First-principles data

r2SCAN meta-GGA run on TiFeGe (P-62m, hexagonal) finished: unit cell volume = 126.7 Å³, number of formula units Z = 3
LAK run on V2WP3 (P-62c, hexagonal) finished: unit cell volume = 167.6 Å³, number of formula units Z = 2
GGA-PBEsol run on K3Ba6Bi2SbO3 (C2/m, monoclinic) finished: unit cell volume = 903.9 Å³, number of formula units Z = 2, volume per atom = 30.13 Å³
r2SCAN+rVV10 run on TlTaBr6 (F-43m, cubic) finished: unit cell volume (32 atoms) = 1092 Å³, volume per atom = 34.14 Å³